First-principles data

At the DFT (r2SCAN) level, the (021) surface of ScNiAl2 (Cmcm) (ending in Sc over Al) shows a surface energy of 1.8 J/m².
At the DFT (r2SCAN) level, tetragonal Np₄PuS₅ (I4/m) shows a states at Fermi level with spin-orbit coupling of 0.76 per eV per atom.
At the DFT (r2SCAN) level, rhombohedral Sc₂In₂AlN₅ (R3m) shows a calculated band gap of 2.2 eV.
At the DFT (r2SCAN) level, Ca2Ni4Sn3Ge (P-4m2) shows an electrons per atom (filled shells, Ni 3d) of 9.0, a band centre from the Fermi level (filled shells, Ni 3d) of -1.82 eV, an electrons per atom (filled shells, Sn 5s) of 1.5, a band centre from the Fermi level (filled shells, Sn 5s) of -7.76 eV, an electrons per atom (filled shells, Sn 5p) of 3.2 and a band centre from the Fermi level (filled shells, Sn 5p) of -2.95 eV.
At the DFT (r2SCAN) level, tetragonal PtAgCu₂ (P4mm) shows a density of states within about 0.2 eV of the Fermi level of 0.315 states/eV per atom, a mean Fermi velocity of 8.661 10⁵ m/s, a Drude plasma energy (mean over directions) of 6.899 eV, a Drude plasma energy (in the basal plane) of 7.045 eV, a Drude plasma energy (along c) of 6.596 eV and a resistivity times mean free path, ρλ (mean over directions) of 9.336 10⁻¹⁶ Ω m².
According to SevenNet-l3i5 (machine-learned potential), triclinic Ba₂SiGeTe₆ (P1̄) (ordered, space group P1̄, 100% unlike pairs) has a bulk modulus of 16 GPa.
According to r2SCAN+rVV10, triclinic (NO)(IF₅)(NO₃) (P1̄) has a gap slope with pressure of 64.5 meV/GPa, a calculated gap slope with log volume of -1.05 eV, a calculated least direct gap slope with log volume of -1.19 eV and a hydrostatic bulk modulus of 16.3 GPa.
At the DFT (r2SCAN) level, Ca3ErO4 (Pm-3m) (remark: 4f moments left out) shows a net magnetic moment of 0.0 μB per atom.